| Formula | Symmetry | Functional | Result |
|---|---|---|---|
| La2NbPt3Si4 | P-4m2, no. 115 | r²SCAN | dNN(Pt–Si) 2.44 angstrom; dNN(Nb–Si) 2.58 angstrom; dNN(La–Si) 3.25 angstrom |
| Cs4SrU3O12 | Im-3m, no. 229 | r²SCAN | dNN(U–O) 1.93 angstrom; dNN(Sr–O) 2.52 angstrom; dNN(Cs–O) 3.15 angstrom |
| Sm(OH)2Br | P2_1/m, no. 11 | r2SCAN+rVV10 | dNN(O–H) 0.97 angstrom; dNN(Sm–O) 2.38 angstrom; dNN(H–Br) 2.59 angstrom |
| MgAgAuGa | F-43m, no. 216 | r²SCAN | dNN(Ag–Ga) 2.80 angstrom; dNN(Mg–Ag) 2.80 angstrom; dNN(Mg–Au) 2.80 angstrom |
| TiV2Rh5 | Pbam | r²SCAN | dNN(Ti–Rh) 2.53 angstrom; dNN(V–Rh) 2.56 angstrom |
| C15H15ClO6 | P2_1, no. 4 | r2SCAN+rVV10 | dNN(C–H) 1.08 angstrom; dNN(C–O) 1.20 angstrom; smallest carbon–carbon separation d_min 1.38 angstrom; dNN(C–Cl) 1.74 angstrom |
| Ti3Au2Ga | P4/mmm, no. 123 | r²SCAN | dNN(Ti–Ga) 2.79 angstrom; dNN(Ti–Au) 2.86 angstrom |
| CaHfO3 | R-3c, no. 167 | r²SCAN | dNN(Hf–O) 2.08 angstrom; dNN(Ca–O) 2.31 angstrom |